DFT results

* GaSeS (P1): r2SCAN+rVV10 and r2SCAN max. longitudinal piezo coefficient e 1.03 C/m², max. longitudinal piezo coefficient d 22.3 pC/N, max. shear d coefficient 26.8 pC/N, hydrostatic d coefficient magnitude 18.4 pC/N, maximum longitudinal piezoelectric voltage coefficient 195 mV m/N, maximum piezoelectric coupling k² for the thickness mode 13.9 %
* Si(110) [Fd-3m]/ZnS(110) [F-43m] heterointerface: r2SCAN+rVV10 (remark: this method missed its lab check) CBO (film − the substrate) -0.49 eV
* BaLaF6 (P-1): r²SCAN incompressibility 60 GPa
* Tl3Zn on amorphous SiO2: r2SCAN with HSE06 band edges (remark: a learned potential made the glass; doubtful) p-type SBH 5.426 eV
* Sr3Ca3As4P2 (P-62m), at 600 K: r2SCAN+rVV10 lattice thermal conductivity (κl) along [100] 1.7 W/(m·K), lattice thermal conductivity along the b axis 1.7 W/(m·K), phonon thermal conductivity parallel to c 1.8 W/(m·K)
* OsGa3 (P42/mnm): r²SCAN conduction-band density-of-states effective mass 1.2 m0, effective DOS Nc (T = 300 K) 3.5e+19 cm⁻³, energy distance from the lowest conduction band to the next 0.00 eV, hole effective mass 0.56 m0, hole DOS effective mass 1.5 m0, effective density of states for holes at T = 300 K 4.7e+19 cm⁻³
* Sr2InZrO6 (P21/c): r²SCAN (ρλ)_max (worst transport axis) 41.6 ×10⁻¹⁶ Ω m², degree of transport spin polarisation -100 %
* CdSnSb2 (I-42d): r2SCAN+rVV10 magnetization M 0.0 μ_B/atom
* Rb4OTe (Cmcm): r2SCAN+rVV10 conduction-band density-of-states effective mass 0.31 m0, effective DOS Nc (T = 300 K) 4.4e+18 cm⁻³, energy distance from the lowest conduction band to the next 0.90 eV, hole effective mass 8.9 m0, hole DOS effective mass 7.3 m0, effective density of states for holes at T = 300 K 4.9e+20 cm⁻³
* Ge3WN4 (P63): r²SCAN average volume per atom 19 Å³/atom
* ordered SrTe0.5S0.5 (P4/mmm): r2SCAN+rVV10 incompressibility 43 GPa
* Ti6AlSb (Amm2): r²SCAN incompressibility 120 GPa
* C6H5O4N3 (P21/c), (011) face: r2SCAN+rVV10 surface energy 0.2 J/m²
* ordered ZnGe0.5Si0.5P2 (I-4), Sb_{Ge} center: r2SCAN with HSE06 band edges FWHM at 300 K of the luminescence from hole capture by a centre of charge 0 0.28 eV
* La2CrSbO7 (Imma): r2SCAN + spin-orbit coupling spin magnetization μ₀M 0.24 T
* CuBSeS (Cc): r²SCAN C44 78.6 GPa, C55 77.4 GPa, C66 45.6 GPa, C15 -7.2 GPa, C25 4.9 GPa, C35 -2.5 GPa
* TaRuRhGe (I-4m2): r²SCAN density of states at the Fermi energy 0.21 per eV per atom
* Sc4O4Se3 (Amm2): HSE06 computed bandgap 1.4 eV
* SrLaAgSe2S (Cmcm), Sr vacancy, in the growth that favours it most: r2SCAN+rVV10 with HSE06 band edges formation energy at the VBM for charge state +2 2.39 eV, formation energy at the VBM for charge state -1 2.73 eV, formation energy at the VBM for charge state -2 3.37 eV
* ordered Cs0.5Li0.5TlSe (Pmc21): r2SCAN+rVV10 energy above the ground-state hull 56 meV atom⁻¹, cohesive energy 2.96 eV/atom, volumetric mass density 6.21 g cm⁻³, formation enthalpy with spin-orbit coupling -0.845 eV/atom
* KLiCdSe2 (P3m1): r2SCAN+rVV10 shifted to the HSE06 gap computed absorption threshold measured from the band-gap energy 0.06 eV, photon energy hν at the 10 per micron onset of direct absorption 3.35 eV, α_dir(589 nm) 0.35 per μm, ideal solar cell efficiency for a 0.5 μm thick absorber with direct absorption only 17.9 %
* NbPt6Ga (P4/mmm), neutral V_{Pt} center (next to 4 Ga and 8 Pt), 32-atom supercell, elemental reference states: MS-B86bl (remark: doubtful: it includes the strain energy of another functional's geometry) ΔEf 1.4 eV
* Fe2NbSb (P3m1): r2SCAN+rVV10 formation energy from the elements -0.1 eV/atom
* ordered In0.5Al0.5PSe4 (P222): r2SCAN+rVV10 main component Vzz of the EFG tensor at In -7.15 ×10²¹ V/m², asymmetry parameter η of the In EFG tensor 0.54, magnitude of the In quadrupole coupling constant 133 MHz, highest In NQR frequency 21.7 MHz, main component Vzz of the EFG tensor at Al 1.11 ×10²¹ V/m², asymmetry parameter η of the Al EFG tensor 0.66